Computed values

tantalum oxytribromide in Aem2; PET-OMat-S+D3(BJ) (machine-learned potential); cell volume (20 atoms): 643.5 Å³
BaAu2Si in I41/amd; SevenNet-0 (machine-learned potential); cell volume (Z = 4): 484.9 Å³
GeTiO₄ in Cmmm; PBEsol; cell volume (Z = 2): 119.1 Å³
InLaLi₂ in F-43m; r²SCAN; cell volume (16 atoms): 406.7 Å³
LuAsTe in P4/nmm; r²SCAN; cell volume (6 atoms): 144.4 Å³
LuLaRu6Si4 in P6/mmm; PBEsol; cell volume: 191.2 Å³; number of atoms in the cell: 12
TaMo3 in Cmmm; r²SCAN; cell volume (Z = 2): 129.2 Å³
RuV₂Ti in Immm; optB88-vdW; cell volume (Z = 2): 112.1 Å³; volume per atom: 14.01 Å³